Calculated properties

When CsKAuAs (Ama2) is calculated with optB88-vdW, the conventional cell volume (Z = 4) is 535.6 Å³ and the volume per atom is 33.47 Å³.
When inverse perovskite barium lithium hydride is calculated with SevenNet-0+D3(BJ) (machine-learned potential), the conventional cell volume (5 atoms) is 61.51 Å³.
We ran PBEsol+D3(BJ) on MgZn2Ge3 (Cmmm) and found that its conventional cell volume is 199.0 Å³, its number of atoms in the cell is 12 and its volume per atom is 16.58 Å³.
When AgInPo2 (I-42d) is calculated with HSE06 hybrid DFT, the conventional cell volume is 600.3 Å³, the number of formula units Z is 4 and the volume per atom is 37.52 Å³.